Calculated properties

With r2SCAN+U, we obtain for MoVF7 [Imma, orthorhombic] a net magnetic moment of 4.00 μB per formula unit. Calculations on Au2Lu7Te2 [Imm2, orthorhombic] with PBE yield a total magnetic moment of 0.00 μB per formula unit. With PBEsol, we obtain for TiZrSc6 [Pmm2, orthorhombic] (remark: another spin order may be lower) a total spin moment of 1.24 μB per formula unit. With r²SCAN, we obtain for Cs2NiAs2 [Cmcm] a net magnetic moment per f.u. of 0.00 μB. Calculations on CaFe4Sb12 [Im-3] with PBEsol (remark: other calculations of this phase find no net moment) yield a magnetic moment per formula unit of 1.95 μB. Calculations on Co6Fe6Y [Immm, orthorhombic] with r²SCAN yield a total magnetic moment per formula unit of 26.51 μB. Calculations on TcMnHg2F12 [C2/m, monoclinic] with r2SCAN+D3(BJ) (remark: doubtful) yield a total magnetic moment of 0.00 μB/formula unit. With PBE, we obtain for Mg2GeCoO4 [R3m, rhombohedral] (remark: another spin order may be lower) a total magnetic moment of 3.00 μB per formula unit. With r²SCAN, we obtain for Rb2BaO4 [Fddd, orthorhombic] a total magnetic moment per formula unit of 0.00 μB. Calculations on TiGdNaO4 [Pbcm, orthorhombic] with r²SCAN yield a total spin moment of 0.00 μB per formula unit. With r2SCAN+rVV10, we obtain for PtSeO3 [C2/m] a net magnetic moment of 0.00 μB per formula unit. With r²SCAN, we obtain for LaNi4Au8 [I4/mmm] a magnetic moment per formula unit of 0.00 μB. Calculations on LiBO2 [P-4m2, tetragonal] with r²SCAN yield a net magnetic moment of 0.00 μB per formula unit. Calculations on Be2SeS [I-42d, tetragonal] with r²SCAN yield a magnetic moment of 0.00 μB per formula unit. Calculations on PtICl [R-3m, rhombohedral] with r2SCAN+rVV10 yield a total spin moment of 0.00 μB/formula unit. With r²SCAN, we obtain for PdZn3 [I4/mmm] a magnetic moment per formula unit of 0.00 μB.